Pt0.5Ni0.5Ge (Pnma), random alloy / r²SCAN / energy of formation: -0.36 eV/atom
CdZn4S5 (No. 156), conduction-band electrons / HSE06 + SOC / Seebeck coefficient at 300 K (doping 1e+18 per cm³): -316 μV/K / Seebeck coefficient at 300 K (doping 1e+19 per cm³): -135 μV/K / Seebeck coefficient at 300 K (doping 1e+20 per cm³): -22 μV/K
Y2CoPdO6 (P21/c), at 600 K / r2SCAN+U / median free path (heat carriers): 14 nm / median speed (heat carriers): 3.1 km/s / median lifetime (heat carriers): 3.7 ps
Ba2MgTe3O12 (R-3m) / HSE / calculated band gap: 3.54 eV
YNi2Sb2 (No. 129) / r²SCAN / mean interband ε2 from 800 to 2500 nm: 33
cubic yttrium(III) oxide (No. 206), Hf–Si complex (HfY–SiY) / HSE / transition level above valence band (+3/+2): 0.52 eV / transition level below conduction band (+3/+2): 5.14 eV / transition level above valence band (+2/0): 4.33 eV / transition level below conduction band (+2/0): 1.32 eV / transition level above valence band (0/-1): 5.06 eV / transition level below conduction band (0/-1): 0.60 eV
NbxMn1−xB2 (x = 0.5) (No. 191), statistically disordered mixed crystal / r²SCAN / mean sizes of spin moments in atomic spheres (Mn): 3.28 μB
SrPdAl11 (No. 12) / r²SCAN / resistivity times mean free path along worst axis: 17.7 ×10⁻¹⁶ Ω m²